Sr2CaWO6 (space group I4/m) was studied in HSE06, where its conventional cell volume (20 atoms) equals 276.2 Å³.
Within optB86b-vdW, O1 Rb1 Tl1 (space group C2/m, monoclinic) is found to have a conventional cell volume (Z = 4) of 303.8 Å³.
anatase IrO2 (space group I41/amd) was studied in PBEsol, where its conventional cell volume equals 144.0 Å³ and its number of atoms in the cell equals 12.
Within r²SCAN, V (space group Pm3̄n, cubic) is found to have a conventional cell volume (8 atoms) of 108.5 Å³ and a volume per atom of 13.56 Å³.